Computed values

Within DFT (PBEsol), the (010) orthorhombic Ir$_{5}$Cr surface (Cmmm, no. 65) (17.0 Å thick) is found to have a surface energy of 3.13 J/m2. SiO$_{2}$ (001) (I$\bar{4}$2d) (distorted by relaxation) on a cubic HfN (100) substrate was studied in r2SCAN+rVV10 (remark: an idealized interface; this method failed its lab check), where its inverse interface capacitance with frozen ions equals 3.9 m²/F and its added equivalent oxide thickness with frozen ions equals 1.3 Å.